r²SCAN+U predicts that VSrLi₂Cl₆ [R3] has a magnetization M of 0.30 Bohr magnetons per atom.
r2SCAN meta-GGA gives MgCoNiAl [F-43m] a magnetization M of 0.00 Bohr magnetons per atom.
r2SCAN meta-GGA predicts that Pt₂IrNi [Cmmm] has a magnetization M of 0.39 Bohr magnetons per atom.
HSE06 hybrid DFT gives B₂SO₆ [Ibam] a magnetization M of 0.00 Bohr magnetons per atom.
r²SCAN+U gives CoCu₂K₃F₉ [P4/mmm] a magnetization M of 0.00 Bohr magnetons per atom.
r2SCAN meta-GGA predicts that PdNi₈ [I4/mmm] has a magnetization M of 0.71 Bohr magnetons per atom.
r2SCAN meta-GGA predicts that InN [P3m1] has a magnetization M of 0.00 Bohr magnetons per atom.
r²SCAN+rVV10 gives Ca₃P [P2₁/m] a magnetization M of 0.00 Bohr magnetons per atom.
r²SCAN+U gives CrLiGeO₄ [P4₁22] a magnetization M of 0.00 Bohr magnetons per atom.
DFT (PBEsol) predicts that the (001) Pt₂Fe surface [I4₁/amd] (11.5 Å film) has a magnetization M of 1.27 Bohr magnetons per atom.
r2SCAN meta-GGA gives CoScY₂Ca [P4/mmm] a magnetization M of 0.00 Bohr magnetons per atom.
HSE06 hybrid DFT gives Ba3AlN3 [C2/m] a magnetization M of 0.00 Bohr magnetons per atom.